r2SCAN + SOC gives hole carriers in C4H6ClLiO6 (#2) (remark: The holes are so heavy that they may hop rather than move in bands, which the calculation assumes) a Seebeck coefficient S at T = 600 K and doping concentration 1e+18 cm⁻³ of 851 μV/K, a Seebeck coefficient S at T = 600 K and doping concentration 1e+19 cm⁻³ of 652 μV/K, a Seebeck coefficient S at T = 600 K and doping concentration 1e+20 cm⁻³ of 454 μV/K and a Seebeck coefficient S at T = 600 K and doping concentration 1e+21 cm⁻³ of 253 μV/K.

HSE06 + SOC predicts that conduction electrons in zirconium trisulphide (ZrS3) (#11) has a Seebeck coefficient S at T = 600 K and doping concentration 1e+18 cm⁻³ of -598 μV/K, a Seebeck coefficient S at T = 600 K and doping concentration 1e+19 cm⁻³ of -400 μV/K, a Seebeck coefficient S at T = 600 K and doping concentration 1e+20 cm⁻³ of -205 μV/K and a Seebeck coefficient S at T = 600 K and doping concentration 1e+21 cm⁻³ of -55 μV/K.

r2SCAN + SOC gives conduction electrons in potassium dioxodithiomolybdate (K2MoO2S2) (#15) a Seebeck coefficient S at T = 600 K and doping concentration 1e+18 cm⁻³ of -686 μV/K, a Seebeck coefficient S at T = 600 K and doping concentration 1e+19 cm⁻³ of -487 μV/K, a Seebeck coefficient S at T = 600 K and doping concentration 1e+20 cm⁻³ of -289 μV/K and a Seebeck coefficient S at T = 600 K and doping concentration 1e+21 cm⁻³ of -95 μV/K.

r2SCAN + SOC gives hole carriers in magnesium fluorosulfate (MgS2O6F2) (#147) (remark: The holes are so heavy that they may hop rather than move in bands, which the calculation assumes) a Seebeck coefficient S at T = 600 K and doping concentration 1e+18 cm⁻³ of 910 μV/K, a Seebeck coefficient S at T = 600 K and doping concentration 1e+19 cm⁻³ of 712 μV/K, a Seebeck coefficient S at T = 600 K and doping concentration 1e+20 cm⁻³ of 513 μV/K and a Seebeck coefficient S at T = 600 K and doping concentration 1e+21 cm⁻³ of 313 μV/K.

r2SCAN + SOC predicts that conduction electrons in wurtsalt ZnZrN2 has a Seebeck coefficient S at T = 600 K and doping concentration 1e+18 cm⁻³ of -817 μV/K, a Seebeck coefficient S at T = 600 K and doping concentration 1e+19 cm⁻³ of -619 μV/K, a Seebeck coefficient S at T = 600 K and doping concentration 1e+20 cm⁻³ of -420 μV/K and a Seebeck coefficient S at T = 600 K and doping concentration 1e+21 cm⁻³ of -222 μV/K.

HSE06 + SOC predicts that electrons in Sr3MgSb2O9 (P-3m1) has a Seebeck coefficient S at T = 600 K and doping concentration 1e+18 cm⁻³ of -429 μV/K, a Seebeck coefficient S at T = 600 K and doping concentration 1e+19 cm⁻³ of -236 μV/K and a Seebeck coefficient S at T = 600 K and doping concentration 1e+20 cm⁻³ of -83 μV/K.

r2SCAN + SOC predicts that hole carriers in BaAu2GeSe2S2 (#5) (remark: The undoped crystal's own electrons and holes change the coefficient by 10 μV/K or more up to 10¹⁸ per cm³ at 900 K, and the second set's often at heavier doping and lower temperature too. Those values hang on the gap, and on giving electrons and holes the same relaxation time. r2SCAN usually makes a gap too narrow. HSE06 gives these bands a gap of 1.38 eV) has a Seebeck coefficient S at T = 600 K and doping concentration 1e+18 cm⁻³ of 521 μV/K, a Seebeck coefficient S at T = 600 K and doping concentration 1e+19 cm⁻³ of 324 μV/K, a Seebeck coefficient S at T = 600 K and doping concentration 1e+20 cm⁻³ of 143 μV/K and a Seebeck coefficient S at T = 600 K and doping concentration 1e+21 cm⁻³ of 35 μV/K.

r2SCAN + SOC predicts that hole carriers in CuScSeS (#12) (remark: The undoped crystal's own electrons and holes change the coefficient by 10 μV/K or more up to 10¹⁸ per cm³ at 900 K, and the second set's often at heavier doping and lower temperature too. Those values hang on the gap, and on giving electrons and holes the same relaxation time. r2SCAN usually makes a gap too narrow. HSE06 gives these bands a gap of 1.63 eV) has a Seebeck coefficient S at T = 600 K and doping concentration 1e+18 cm⁻³ of 542 μV/K, a Seebeck coefficient S at T = 600 K and doping concentration 1e+19 cm⁻³ of 349 μV/K, a Seebeck coefficient S at T = 600 K and doping concentration 1e+20 cm⁻³ of 192 μV/K and a Seebeck coefficient S at T = 600 K and doping concentration 1e+21 cm⁻³ of 107 μV/K.

r2SCAN + SOC gives conduction electrons in Mg2GaSbN4 (#31) a Seebeck coefficient S at T = 600 K and doping concentration 1e+18 cm⁻³ of -379 μV/K, a Seebeck coefficient S at T = 600 K and doping concentration 1e+19 cm⁻³ of -192 μV/K and a Seebeck coefficient S at T = 600 K and doping concentration 1e+20 cm⁻³ of -62 μV/K.

HSE06 + SOC gives holes in La2ZnTi2O8 (P-4m2) a Seebeck coefficient S at T = 600 K and doping concentration 1e+18 cm⁻³ of 784 μV/K, a Seebeck coefficient S at T = 600 K and doping concentration 1e+19 cm⁻³ of 586 μV/K, a Seebeck coefficient S at T = 600 K and doping concentration 1e+20 cm⁻³ of 389 μV/K and a Seebeck coefficient S at T = 600 K and doping concentration 1e+21 cm⁻³ of 204 μV/K.

HSE06 + SOC gives hole carriers in andalusite (Al2SiO5) a Seebeck coefficient S at T = 600 K and doping concentration 1e+18 cm⁻³ of 776 μV/K, a Seebeck coefficient S at T = 600 K and doping concentration 1e+19 cm⁻³ of 577 μV/K, a Seebeck coefficient S at T = 600 K and doping concentration 1e+20 cm⁻³ of 380 μV/K and a Seebeck coefficient S at T = 600 K and doping concentration 1e+21 cm⁻³ of 191 μV/K.

r2SCAN + SOC gives hole carriers in lithium metaplumbate (Li2PbO3) (#15) a Seebeck coefficient S at T = 600 K and doping concentration 1e+18 cm⁻³ of 864 μV/K, a Seebeck coefficient S at T = 600 K and doping concentration 1e+19 cm⁻³ of 666 μV/K, a Seebeck coefficient S at T = 600 K and doping concentration 1e+20 cm⁻³ of 468 μV/K and a Seebeck coefficient S at T = 600 K and doping concentration 1e+21 cm⁻³ of 270 μV/K.

HSE06 + SOC gives hole carriers in Cu2HgSiS4 (#121) a Seebeck coefficient S at T = 600 K and doping concentration 1e+18 cm⁻³ of 725 μV/K, a Seebeck coefficient S at T = 600 K and doping concentration 1e+19 cm⁻³ of 527 μV/K, a Seebeck coefficient S at T = 600 K and doping concentration 1e+20 cm⁻³ of 332 μV/K and a Seebeck coefficient S at T = 600 K and doping concentration 1e+21 cm⁻³ of 159 μV/K.

r2SCAN + SOC gives conduction electrons in K3BaCu7S6 (#12) (remark: The undoped crystal's own electrons and holes change the coefficient by 10 μV/K or more up to 10¹⁹ per cm³ at 600 K and up to 10²⁰ at 900 K, and the second set's often at heavier doping and lower temperature too. Those values hang on the gap, and on giving electrons and holes the same relaxation time. r2SCAN usually makes a gap too narrow. HSE06 gives these bands a gap of 1.12 eV) a Seebeck coefficient S at T = 600 K and doping concentration 1e+18 cm⁻³ of -166 μV/K, a Seebeck coefficient S at T = 600 K and doping concentration 1e+19 cm⁻³ of -276 μV/K, a Seebeck coefficient S at T = 600 K and doping concentration 1e+20 cm⁻³ of -151 μV/K and a Seebeck coefficient S at T = 600 K and doping concentration 1e+21 cm⁻³ of -27 μV/K.

HSE06 + SOC predicts that holes in K2CuAs (Cmcm) has a Seebeck coefficient S at T = 600 K and doping concentration 1e+18 cm⁻³ of 722 μV/K, a Seebeck coefficient S at T = 600 K and doping concentration 1e+19 cm⁻³ of 524 μV/K, a Seebeck coefficient S at T = 600 K and doping concentration 1e+20 cm⁻³ of 330 μV/K and a Seebeck coefficient S at T = 600 K and doping concentration 1e+21 cm⁻³ of 159 μV/K.

HSE06 + SOC gives hole carriers in defect chalcopyrite mercury gallium sulfide (#82) a Seebeck coefficient S at T = 600 K and doping concentration 1e+18 cm⁻³ of 754 μV/K, a Seebeck coefficient S at T = 600 K and doping concentration 1e+19 cm⁻³ of 556 μV/K, a Seebeck coefficient S at T = 600 K and doping concentration 1e+20 cm⁻³ of 360 μV/K and a Seebeck coefficient S at T = 600 K and doping concentration 1e+21 cm⁻³ of 175 μV/K.